Computed values

Formula  Symmetry  Functional  Result
Ti4Mn2AlC5  P63/mmc  r2SCAN  unit cell volume 254.4 Å³; number of formula units Z 2
orthorhombic VNbO4  Cmmm, No. 65  CHGNet 0.3.0 (machine-learned potential)  cell volume V (Z = 2) 138.8 Å³
orthorhombic Pd6CoAl2  Fmmm, No. 69  PBEsol  volume of the conventional unit cell (Z = 4) 498.9 Å³
monoclinic ScNbS4  P2/c, No. 13  PET-MAD-S 1.6 (machine-learned potential)  unit cell volume (Z = 2) 242.3 Å³
Th2Ni2Sn  Cmmm  r2SCAN  volume of the unit cell (10 atoms) 219.5 Å³
monoclinic H6InGaN2F6  Cm, No. 8  PBEsol+D3(BJ)  unit cell volume 305.0 Å³; number of formula units Z 2
β-SeO2  -  HSE06+D3  unit cell volume 168.8 Å³; number of atoms in the cell 12
cotunnite-type CaH2  -  revTPSS  conventional cell volume (Z = 4) 140.0 Å³
orthorhombic Li4In2H  Cmmm, No. 65  r²SCAN+rVV10  unit cell volume 219.5 Å³; number of formula units Z 2
WMoS4  P-6m2  LDA  unit cell volume 101.9 Å³; number of atoms in the cell 6
cubic Mn3Bi2S2  I213, No. 199  r2SCAN  unit cell volume 625.5 Å³; number of atoms in the cell 28
KBaLaTi2ReO9  P3m1  HSE06  unit cell volume 183.9 Å³; number of atoms in the cell 15
triclinic Cu2ZnTcO6  P-1, No. 2  r2SCAN  conventional cell volume 215.4 Å³; number of atoms in the cell 20
tetragonal Ba2YFe3O8  P4/mmm, No. 123  r2SCAN  unit cell volume (14 atoms) 180.5 Å³
Na2CoF4  Pbam  r²SCAN+U  conventional cell volume 168.1 Å³; number of formula units Z 2
Mg4TaN4  P-1  r2SCAN  cell volume V (Z = 2) 209.9 Å³